Computed values

GeSi2 (P-3m1) by DFT-HSE06 -> computed Eg 1.11 eV
HfSnS4 (P3m1), -1.5% biaxial strain in the (0001) plane by MACE-MPA-0+D3(BJ) (machine-learned potential) -> average volume per atom 21.4 A^3/atom
Rh2O3(II)-type Al2O3 by DFT-r2SCAN -> one-dimensional r.m.s. amplitude of vibration of aluminum atoms at 0 K 0.042 Å, one-dimensional r.m.s. amplitude of vibration of oxygen atoms at 0 K 0.047 Å
CrNb2Ti8Sb5 (I422) by DFT-r2SCAN -> titanium electric field gradient (Vzz) -2.41 ×10²¹ V/m², asymmetry parameter η of the Ti EFG tensor 0.10, modulus of the titanium nuclear quadrupole coupling e²Qq/h 14.4 MHz, Ti NQR frequency ν_NQR (highest line) 3.08 MHz, niobium electric field gradient (Vzz) -4.44 ×10²¹ V/m², asymmetry parameter η of the Nb EFG tensor 0.30
amorphous Sn49Al26Si16Zn9 oxide by r²SCAN+rVV10 (remark: a learned potential made the glass) -> density ρ 5.127 g/cm3, Young's modulus 130.103 GPa, average cation coordination number 5.147, average bond distance 1.947 Å, energy of formation -2.267 eV per atom
Al2GaIn3N6 (P3m1) by PET-MAD-S 1.6+D3(BJ) (machine-learned potential) -> lowest ω_opt(Γ) (< 0 if imaginary) 55.39 cm^-1, κl,avg (300 K) 56.57 W/m·K, κL perpendicular to c at room temperature 68.52 W/m·K, κL,c(300 K) 32.67 W/m·K, directionally averaged lattice thermal conductivity at room temperature without isotope scattering 57.38 W/m·K
BaAg2InGe (Imm2) by DFT-r2SCAN -> interband contribution to ε2 at 3 eV 12, interband contribution to ε2 at 5 eV 5.6
GeAsSe(001) covered by magnesium bromide (0001) by r²SCAN+rVV10 -> work per unit area to separate the interface into two free surfaces 0.187 J m⁻², minimum interfacial distance 3.70 Å, interfacial dipole shift -0.0586 eV